Within rMS-RPBEl, Va_Au^{0} (site 1 of 3) in Ba2Au4In3Sb (space group No. 115) (relative to the pure elements, supercell of 30 atoms) (remark: doubtful: it includes the strain energy of another functional's geometry) is found to have a ΔE_f of 0.8 eV.